DFT results

Q: What does optB88-vdW give for InN (F-43m) (+1.6% biaxial strain in the (001) plane)?
A: The strain energy is 2.952 meV/atom and the mean in-plane normal stress in the tension-positive convention is 1.899 GPa.

Task: estimate the r2SCAN meta-GGA result for Cu₄Al (P2₁3, cubic) (+2% biaxial strain in the (110) plane, other dimensions held).
Answer: strain energy 8.768 meV/atom and mean in-plane normal stress in the tension-positive convention 5.787 GPa

Q: What does HSE06 hybrid DFT give for D019 Fe3Ga (P63/mmc) (-1.6% biaxial strain in the (10-10) plane) (remark: doubtful)?
A: The strain energy is 5.102 meV/atom and the mean in-plane normal stress in the tension-positive convention is -3.865 GPa.

Q: What does MACE-MPA-0 (machine-learned potential) give for rock-salt ZrN (Fm-3m) (-0.8% biaxial strain in the (111) plane)?
A: The strain energy is 1.961 meV/atom and the mean in-plane normal stress in the tension-positive convention is -3.231 GPa.

Task: estimate the DFT (PBEsol) result for MgCd₂S₂Te (P3m1, trigonal) (+4.5% biaxial strain in the (0001) plane).
Answer: strain energy 27.22 meV/atom and mean in-plane normal stress in the tension-positive convention 3.554 GPa

Q: What does PET-OMAD-S (machine-learned potential) give for Cd5MgSe4Te2 (P3m1) (+1.6% uniaxial strain along [11-20])?
A: The strain energy is 0.883 meV/atom and the uniaxial stress (tension positive) is 0.595 GPa.

Q: What does PET-OMat-S+D3(BJ) (machine-learned potential) give for Hg₄ZnSe₂Te₃ (R3m, rhombohedral) (-3% biaxial strain in the (11-20) plane, other dimensions held)?
A: The strain energy is 16.42 meV/atom and the mean in-plane normal stress in the tension-positive convention is -2.428 GPa.

Task: estimate the r2SCAN meta-GGA result for TlHF2 (R-3m) (-1% uniaxial strain along [0001]).
Answer: strain energy 0.056 meV/atom and uniaxial stress (tension positive) -0.102 GPa

Task: estimate the r2SCAN meta-GGA result for Ba₃Lu₄O₉ (R32, rhombohedral) (+1% biaxial strain in the (0001) plane).
Answer: strain energy 2.615 meV/atom and mean in-plane normal stress in the tension-positive convention 2.574 GPa

Q: What does GFN1-xTB (tight binding) give for Sn₆Ge₅Si (P3m1, trigonal) (-2.4% biaxial strain in the (0001) plane, other dimensions held)?
A: The strain energy is 12.92 meV/atom and the mean in-plane normal stress in the tension-positive convention is -3.237 GPa.

Q: What does PET-OMat-S (machine-learned potential) give for YScGaN₃ (P3m1, trigonal) (+1.5% uniaxial strain along [1-100])?
A: The strain energy is -0.212 meV/atom and the uniaxial stress (tension positive) is -0.740 GPa.

Q: What does r2SCAN meta-GGA give for LiC₂O₂ (C2/m, monoclinic) (-1% biaxial strain in the (010) plane)?
A: The strain energy is 0.752 meV/atom and the mean in-plane normal stress in the tension-positive convention is -1.117 GPa.

Q: What does PET-OMat-S (machine-learned potential) give for TiVWCo9 (R3m) (-2.4% biaxial strain in the (11-20) plane)?
A: The strain energy is 18.35 meV/atom and the mean in-plane normal stress in the tension-positive convention is -11.13 GPa.

Task: estimate the DFT (PBEsol) result for BeCN₂ (I4̄m2, tetragonal) (+1.5% biaxial strain in the (001) plane).
Answer: strain energy 1.966 meV/atom and mean in-plane normal stress in the tension-positive convention 2.639 GPa

Q: What does DFT (PBEsol) give for Cs₂InBiI₆ (Fm3̄m, cubic) (+1.5% biaxial strain in the (111) plane)?
A: The strain energy is 0.873 meV/atom and the mean in-plane normal stress in the tension-positive convention is 0.216 GPa.

Task: estimate the EAM (force field) result for Co7Ni5 (Pmm2) (+3% uniaxial strain along [001]).
Answer: strain energy 3.405 meV/atom and uniaxial stress (tension positive) 3.419 GPa